We ran HSE06 on Sn₅GeSb₄ in No. 139 and found that its calculated band-gap energy is 0.00 eV.
When Cs₂Sn₂Br₄ClI in No. 38 is calculated with HSE06, the calculated band-gap energy is 1.46 eV.
We ran HSE06 with spin-orbit coupling on rhombohedral CsGeCl3 in R3m (on the r2SCAN+rVV10 structure) and found that its calculated band-gap energy is 2.34 eV.
When ZnCr2O4 in Fd-3m is calculated with HSE06, the calculated band-gap energy is 4.59 eV.
When Ca₅Mo₂N₇ in No. 2 is calculated with HSE06, the calculated band-gap energy is 2.20 eV.
We ran HSE06 on a (010)-oriented surface of double perovskite lanthanum cobalt manganese oxide in No. 14 (8.1 Å slab) and found that its calculated band-gap energy is 2.08 eV.
When Cd₃Mg₃Se₂Te₄ in No. 8 is calculated with SCAN+rVV10, the calculated band-gap energy is 1.70 eV.
When GdOs₂Si₂ in No. 139 is calculated with LDA, the calculated band-gap energy is 0.00 eV.
When Cd₄Te₃Se in No. 25 is calculated with GW (G0W0@r2SCAN), the calculated band-gap energy is 1.60 eV.
When BaPb3O4 in P-62c is calculated with HSE06, the calculated band-gap energy is 2.92 eV.
When Zr2RuPdSb2 in I-42d is calculated with r2SCAN, the calculated band-gap energy is 0.97 eV.
We ran HSE06 on In5PAs2Sb2 in Imm2 (+2.4% shear strain between [100] and [001]) and found that its calculated band-gap energy is 0.28 eV.
When Rb₃MnCl₆ in No. 14 is calculated with HSE06, the calculated band-gap energy is 1.74 eV.
When Co₄Pd₃Ir in No. 71 is calculated with PBEsol, the calculated band-gap energy is 0.00 eV.
We ran TASK on MgIn2Se4 in Fd-3m and found that its calculated band-gap energy is 2.22 eV.
We ran r2SCAN on Ti₄WC₄N in No. 166 and found that its calculated band-gap energy is 0.00 eV.